At the OFR2 level, K2TlGaSe6 [Cm] shows an energy of formation of -0.5 eV per atom.
At the r²SCAN+rVV10 level, Lu₂S₂BrCl [Pmm2] shows an energy of formation of -2.4 eV per atom.
According to r²SCAN+rVV10, MgCd3S4 [Cmcm] has an energy of formation of -1.0 eV per atom.
According to r2SCAN, ordered Ga₀.₅Al₀.₅N [Pna2₁] has an energy of formation of -1.1 eV per atom.
At the r2SCAN level, Ti₂P₂TeSe [Imm2] shows an energy of formation of -0.9 eV per atom.
At the r²SCAN+rVV10 level, La₅P₄Te [Immm] shows an energy of formation of -1.8 eV per atom.
According to r²SCAN+rVV10, Rb₂MgGaSb₂ [Ibam] has an energy of formation of -0.5 eV per atom.
At the PBEsol level, ScTiOsAu [P4/nmm] shows an energy of formation of -0.6 eV per atom.
At the r2SCAN level, Cu₂ZnO₂ [P4₁2₁2] shows an energy of formation of -0.9 eV per atom.
According to PBEsol, Nb2Ti2CN [Pm] (remark: doubtful: it relaxed to a cell whose proportions differ from the given one's by over 8%) has an energy of formation of -1.0 eV per atom.
At the r²SCAN+U level, CoGeO₃ [R3̄] shows an energy of formation of -1.7 eV per atom.
At the r2SCAN level, Pt₂MnIn [Pmmn] shows an energy of formation of -0.6 eV per atom.